At the GGA-PBEsol level, CeNiGa2 (Cmmm) shows a log10 of the Kondo temperature T_K in K of 2.7, a Kondo-model probability of an empty cerium 4f shell of 13 %, a binding energy of the bare Ce 4f level relative to the Fermi level of 1.4 eV and an average 4f hybridisation strength Δ in the 3 eV window just below E_F of 88 meV.